DFT results

DFT-HSE06 predicts that Rb2AuGaH6 (Cm) has a calculated band gap Eg of 4.81 eV.

DFT-HSE06 predicts that Pb3Ga4O12 (P-1) has a calculated band gap Eg of 1.55 eV.

OFR2 predicts that cubic YZrF6 (Fm-3m) ([110] axis strained uniaxially by +1.5%) has a calculated band gap Eg of 0.00 eV.

rVV10 gives PtTeCl2 (P-1) a calculated band gap Eg of 0.97 eV.